First-principles data

We ran r2SCAN+rVV10 on SbTeS [C2/m] and found that its volume is 28.7 Å³ per atom.
We ran HSE on substitutional Mg on the Ti site (Mg_Ti) in Ti3AuC [No. 221] (1 of 21 replaced) (remark: doubtful: it includes the strain energy of another functional's geometry) and found that its substitution energy is 1.45 eV.
When Ag6InGa12 [R-3m] is calculated with r²SCAN, the electrons per atom (filled shells, Ag 4d) is 9.7, the band centre from the Fermi level (filled shells, Ag 4d) is -5.57 eV, the electrons per atom (filled shells, In 5s) is 1.0, the band centre from the Fermi level (filled shells, In 5s) is -5.71 eV, the electrons per atom (filled shells, In 5p) is 1.9 and the band centre from the Fermi level (filled shells, In 5p) is -3.62 eV.
When C6H12N2O8S3Zn [P21] is calculated with HSE, the calculated least direct gap is 4.11 eV and the calculated band gap with spin-orbit coupling is 4.11 eV.